First-principles data

We ran r2SCAN+rVV10 on Ba5SiBi2 (space group Pnma) and found that its volume is 41.7 Å³/atom.
When Li2Sn5Cl12 (space group C2/m) is calculated with r2SCAN+rVV10, the average Bader charge of Li is 0.91 e, the average Bader charge of Sn is 1.36 e and the average Bader charge of Cl is -0.72 e.
We ran r2SCAN+U+rVV10 on CdInVCl6 (space group C2) and found that its formation enthalpy is -1.30 eV atom⁻¹.
We ran r2SCAN+rVV10 on Cu2SbBr6 (space group C2/m) and found that its N(EF) including spin-orbit coupling is 0.45 per eV per atom.